Calculated properties

Task: estimate the SevenNet-l3i5 (machine-learned potential) result for Ag₂AlH₅ (P4/mmm, #123).
Answer: E_form 0.44 eV atom⁻¹

Q: What does AM05 give for Zn₇Se₂Te₅ (C2/m, #12) (remark: doubtful: it includes the strain energy of another functional's geometry)?
A: The E_form is -0.14 eV atom⁻¹.

Q: What does RPA give for C15 LuFe2 (Fd-3m) (on the r2SCAN structure)?
A: The E_form is -0.08 eV atom⁻¹.

Task: estimate the PET-MAD-S 1.6 (machine-learned potential) result for Ir3Ge (I4/mcm).
Answer: E_form -0.07 eV atom⁻¹

Task: estimate the r²SCAN result for LiNdGe₂ (Pnma, #62).
Answer: E_form -0.75 eV atom⁻¹

Task: estimate the r²SCAN result for CaZn₂Al₂Ge₂ (P3̄m1, #164).
Answer: E_form -0.32 eV atom⁻¹

Q: What does r²SCAN+rVV10 give for Ra₄SiI₄ (C2/m, #12)?
A: The E_form is -1.48 eV atom⁻¹.

Q: What does r²SCAN+U give for Ba₄FeRh₂O₉ (P321, #150)?
A: The E_form is -2.24 eV atom⁻¹.

Q: What does r²SCAN give for SrPdAgGa₂ (I4̄m2, #119)?
A: The E_form is -0.52 eV atom⁻¹.

Q: What does r²SCAN give for K₄CuV₅O₁₅Cl (P4, #75)?
A: The E_form is -2.38 eV atom⁻¹.

Q: What does r²SCAN+rVV10 give for Cs2CePa2Se6 (C2/m)?
A: The E_form is -1.74 eV atom⁻¹.

Task: estimate the PET-OMat-S (machine-learned potential) result for half-Heusler HfIrBi (F-43m).
Answer: E_form -0.58 eV atom⁻¹